First-principles data

compound & space group & system & method & remark & result \\
\hline
MoPdS$_{4}$ & P2$_{1}$/c & - & HSE06 hybrid DFT & - & formation energy -0.3 eV per atom \\
Cu2PtSiSe4 & I-42m & - & HSE06 hybrid DFT & - & formation energy -0.3 eV per atom \\
Sr$_{3}$Al$_{3}$N$_{5}$ & P$\bar{1}$ & - & a fit to the RPA's screening (on r2SCAN's bands) & - & inverse range of the screening 1.33 Å⁻¹ \\
In$_{4}$P$_{3}$As & P3m1 & - & PET-MAD-S 1.6 (machine-learned potential) & - & elastic constant C44 23.80 GPa; Poisson's ratio (Hill average) 0.302; Vickers hardness (empirical estimate) 4.336 GPa; longitudinal speed of sound in a polycrystal 4.528 km/s; transverse speed of sound in a polycrystal 2.412 km/s; elastic Debye temperature 269.5 K \\
CaRhF$_{5}$ & C2/c & - & r2SCAN meta-GGA & - & distance to the next valence band 0.04 eV \\
farringtonite-type Co$_{3}$(PO$_{4}$)$_{2}$ & P2$_{1}$/c & at 600 K & r2SCAN+U & - & lattice thermal conductivity 2.0 W/(m K); isotopically pure lattice thermal conductivity 2.0 W/(m K); lattice thermal conductivity in 100 nm grains 1.8 W/(m K); lattice thermal diffusivity 0.70 mm²/s; isochoric heat capacity 2.94 MJ/(m³ K); heat capacity weighted anharmonic linewidth percent of frequency 4.8 \\
Ag$_{2}$Au$_{3}$Zn$_{4}$ & C2/m & - & r2SCAN meta-GGA & - & unscreened plasma energy of free electrons 8.46 eV; least unscreened plasma energy over polarisations 7.64 eV; lowest plasmon 11.24 eV; plasmonic quality −ε1/ε2 at 633 nm 3.6; sunlight absorbed by an opaque piece 18 %; daylight through a 10 nm film 45 % \\
Sc$_{6}$Ir$_{7}$Ga$_{16}$ & Fm$\bar{3}$m & - & r2SCAN meta-GGA & - & net magnetic moment 0.0 μB per atom \\
MnCo2Ni5 & Fmm2 & - & r2SCAN meta-GGA & - & bulk modulus 200 GPa \\
CaMg$_{2}$Sb$_{2}$ & P$\bar{3}$m1 & +3% biaxial strain in the (0001) plane & DFT (PBEsol) & - & energy relative to the unstrained cell 14.04 meV/atom; mean in-plane stress, positive in tension 2.585 GPa \\
NbTi deposited on amorphous SiO$_{2}$ & - & - & r2SCAN meta-GGA & a learned potential made the glass & effective work function 3.928 eV; work function of the parted electrode 3.618 eV; unrelaxed work of separation 2.971 J/m² \\
C15b LaMgNi$_{4}$ & - & - & r2SCAN meta-GGA & - & mean spins with what they induce (Ni) 0.18 μB \\